Computed values

Crystal & Space group & Method & Remark & Net moment [μB/formula unit] \\
\hline
CaSnGeO5 & C2/c & r2SCANh & - & 0.00 \\
Pt$_{2}$Se$_{4}$Te$_{2}$V & P-3m1 & MS2 & another spin order may be lower & 1.61 \\
CrGeRh$_{2}$ & I4/mmm & rSCAN & - & 0.00 \\
CaMnOS & Pnma & DFT-r2SCAN & - & 0.00 \\
Ir$_{2}$Mn$_{4}$O$_{9}$ & P-3c1 & PBE+U & another spin order may be lower & 16.00 \\
Ga$_{4}$O$_{9}$V$_{2}$ & P-3c1 & r2SCAN+U & - & 0.00 \\
hafnium disulphide & R-3m & DFT-r2SCAN & - & 0.00 \\
Ca$_{2}$P$_{2}$S$_{6}$ & P2$_{1}$/c & r2SCAN+rVV10 & - & 0.00 \\
C$_{2}$SbTi$_{3}$ & P6$_{3}$/mmc & DFT-r2SCAN & - & 0.00 \\
Ruddlesden-Popper Mo$_{2}$O$_{7}$Sr$_{3}$ & I4/mmm & r2SCAN+rVV10 & - & 0.00 \\
monoclinic copper(II) oxide & C2/c & r2SCAN+U & - & 0.00 \\
CaCuPb$_{3}$ & Cmmm & DFT-r2SCAN & - & 0.00 \\